Simulation summary

Crystal  Space group  Method  Remark  Result
ZrMnCoGe  F-43m  B3LYP+SOC  -  cell volume V 222.8 Å³; number of atoms in the cell 16
Zr3C2Cl2  #164  DFT-PBEsol  -  conventional cell volume 239.4 Å³; number of formula units Z 2
Zr2N2O  #12  BEEF-vdW  -  unit cell volume 301.1 Å³; number of atoms in the cell 20
1T-titanium ditelluride  -  DFT (LDA)  -  unit cell volume 73.96 Å³; number of atoms in the cell 3; volume per atom 24.65 Å³
Yb6Cu22Zn  #71  DFT (r2SCAN)  -  unit-cell volume (Z = 2) 871.7 Å³
Cd3Hg2Zn3S8  #156  DFT (r2SCAN)  -  volume of the unit cell 372.4 Å³; number of formula units Z 1
LuRh3B2  P6/mmm  MS2  -  unit cell volume (6 atoms) 76.73 Å³
VTcCl6  #162  r2SCAN+U  -  cell volume 208.2 Å³; number of atoms in the cell 8; volume per atom 26.02 Å³
TaMnPd2  #139  DFT-PBEsol  not the ground state  cell volume (Z = 2) 115.8 Å³
HfRhCuZn  #216  MACE-MPA-0 (machine-learned potential)  -  cell volume V (16 atoms) 245.1 Å³; volume per atom 15.32 Å³
Zr5WC3  P3m1  hybrid DFT (HSE06)  -  unit cell volume (9 atoms) 145.9 Å³
Hf2Cu2SnSiAsP  #24  DFT (r2SCAN)  -  unit cell volume 527.8 Å³; number of formula units Z 4
TaNb7  I4/mmm  DFT-PBEsol  -  cell volume 280.5 Å³; number of formula units Z 2; volume per atom 17.53 Å³
cubic potassium hexabromoplatinate(IV)  -  rev-vdW-DF2  -  conventional cell volume (36 atoms) 1083 Å³; volume per atom 30.08 Å³
Sn2Pt2S7Se  #8  r2SCAN+D3(BJ)  -  volume of the unit cell 520.7 Å³; number of atoms in the cell 24
TlCdO2Br  #11  r2SCANh  -  unit-cell volume (10 atoms) 198.5 Å³; volume per atom 19.85 Å³
TiNbH4  #123  MS2  -  volume of the unit cell 44.64 Å³; number of formula units Z 1
NiB  Cmcm  CHGNet 0.3.0 (machine-learned potential)  -  unit cell volume 64.34 Å³; number of formula units Z 4; volume per atom 8.042 Å³
SbSeCl  #12  rVV10  -  unit cell volume (12 atoms) 336.5 Å³
Pt  Fm-3m  DFT-PBE  -  unit cell volume (4 atoms) 62.55 Å³; volume per atom 15.64 Å³
Tl2TeCl6  #225  DFT (r2SCAN)  -  unit cell volume 1039 Å³; number of formula units Z 4; volume per atom 28.86 Å³
CoIrPd6Zn8  #139  MACE-MPA-0 (machine-learned potential)  doubtful: it relaxed to a cell whose proportions differ from the given one's by over 8%  cell volume V (32 atoms) 452.2 Å³
Ti3Ru2In3  #189  hybrid DFT (HSE06)  -  unit cell volume (Z = 1) 139.6 Å³
Ge3Si3N8  Pm  DFT-PBEsol  -  unit cell volume 159.3 Å³; number of atoms in the cell 14
Pb2Ge3C  #44  AM05  -  cell volume 285.5 Å³; number of atoms in the cell 12; volume per atom 23.79 Å³
TiPt5Sb  #123  DFT (r2SCAN)  -  unit cell volume (7 atoms) 118.8 Å³
CsAg2P2Se6  #2  r2SCAN+rVV10  -  unit-cell volume 306.9 Å³; number of formula units Z 1
Ge3HfO8  #10  DFT-PBEsol  -  conventional cell volume 121.9 Å³; number of formula units Z 1
YbRu3B2  #191  TPSS  -  unit cell volume (6 atoms) 77.56 Å³
InGa3Se6  #1  r2SCAN+rVV10  -  cell volume V 515.8 Å³; number of formula units Z 2
Ra2Os7O18  #2  DFT (r2SCAN)  -  volume of the conventional unit cell 336.4 Å³; number of atoms in the cell 27
MgZnSi2As4  I-4  r2SCAN+rVV10  -  volume of the conventional unit cell 355.8 Å³; number of formula units Z 2; volume per atom 22.24 Å³